Calculated properties

Crystal, Space group, System, Functional, Remark, Result
TiIr2Ga2, Pmmn, -, r2SCAN, -, permittivity at 633 nm (ε1) 6.1; permittivity at 633 nm (ε2) 24
Cu4SiGeTe6, #8, -2.4% isotropic strain within the (100) plane, MS-PBEl, -, density of states within about 0.4 eV of the Fermi level 0.218 states/eV per atom
InTa3O9, P21/m, "(102) surface, ending in 2 O over O, from the bulk band edges", r2SCAN, -, surface ionization energy 7.45 eV
AlGa4NP4, #160, -4.5% isotropic strain within the (0001) plane, HSE06, -, theoretical band gap 0.59 eV
Ni5Rh6Pt, #65, -, r2SCAN, -, magnetisation 0.76 T; spin polarisation at Fermi level -32 %
Nb3TeI7, #156, "V_{Nb}, chemical potentials set by the host's decomposition products", r²SCAN+rVV10 with HSE06 band edges, further charges may be stable, formation energy with Fermi level at valence band top (charge -1) 3.24 eV; formation energy with Fermi level at valence band top (charge -2) 4.55 eV
MnTaV2O8, #65, -, HSE06, -, sizes of the largest moments within atomic spheres (Mn) 3.39 μB; sizes of the largest moments within atomic spheres (V) 0.85 μB
La5O2NS4, C2/m, -, "a photovoltaic cell's simulation (drift-diffusion, with HSE06's gap and AMSET on r²SCAN's bands)", -, cell efficiency under the laser at 520 nm 0.00 %
ZrP2O6H2, #164, +1.6% isotropic strain within the (0001) plane, r²SCANh, -, theoretical smallest direct gap 5.648 eV
Y2CBr2, #166, -, r²SCAN+rVV10, -, electron mass (in the ab plane) 0.38 m_e; electron mass (along c) 18 m_e
Zr2O, #149, -, r²SCAN with the coupling to phonons, -, "Sommerfeld coefficient γ in r2SCAN, with any correction for spin-orbit coupling 5.50 mJ/(mol K²)"
aluminium monoxycarbide, #122, at T = 300 K, r2SCAN, -, lattice thermal conductivity (a) 39 W/(m K); lattice thermal conductivity (b) 39 W/(m K); lattice thermal conductivity (c) 46 W/(m K)
CaBe3O4, #29, -, r2SCAN, -, volume 8.7 Å³ per atom
Y2MgPdO6, #14, -, r2SCAN, -, elastic constant (C46) -3.0 GPa
AgNb3O8, #72, free holes, r²SCAN with spin–orbit coupling, -, Seebeck coefficient at 600 K (doping 1e+18 per cm³) 789 μV/K; Seebeck coefficient at 600 K (doping 1e+19 per cm³) 591 μV/K; Seebeck coefficient at 600 K (doping 1e+20 per cm³) 392 μV/K; Seebeck coefficient at 600 K (doping 1e+21 per cm³) 195 μV/K
c-boron nitride, -, V_{N}, r²SCAN with HSE06 band edges, further charges may be stable, unpaired electrons (charge +3) 0.00; unpaired electrons (charge +2) 1; unpaired electrons (charge +1) 0.00; unpaired electrons (charge -3) 0.00
film of ζ-Fe2N-type W2C(010) on rhombohedral Bi(0001), -, -, r²SCAN+rVV10, -, work of separation 1.97 J/m²; shortest distance across 2.53 Å; contact potential 0.68 eV
Hf6FeGa2, #189, under an applied pressure of 8 GPa, r2SCAN, -, density of states within about 0.2 eV of the Fermi level 0.938 states/eV per atom
Sr2YSbO6, P21/c, Mg on Y's site, r²SCAN with HSE06 band edges, -, zero phonon line (electron capture at charge 0) 4.64 eV; relaxation energy (electron capture at charge 0) 1.20 eV; mean phonon energy (electron capture at charge 0) 54 meV; lower bound on the Huang Rhys factor (electron capture at charge 0) 22.3; classical barrier to nonradiative capture (electron capture at charge 0) 2.47 eV; emission peak if radiative (electron capture at charge 0) 3.44 eV
Pnma MoO3(100) on I4/m Ga2Te5(101), -, -, r²SCAN+rVV10 with HSE06 band edges, -, valence offset (film less substrate) -3.19 eV; conduction offset (film less substrate) -1.49 eV
Ag4CdHgBr8, #38, -, LAK, doubtful: it includes the strain energy of another functional's geometry, formation energy -0.78 eV per atom
Na2SnTeO6, #14, -, r2SCAN, -, elastic constant (C46) -1.8 GPa
Ca3MgZn8, #160, -, r2SCAN, -, absorption of a small sphere in water (400 to 700 nm) 14 μm²/μm³; absorption of a small sphere in water (700 to 1350 nm) 3.2 μm²/μm³
Ca4Zn3FeSi8O24, P1, -, r²SCAN+U, -, magnetic moment 0.10 μB per atom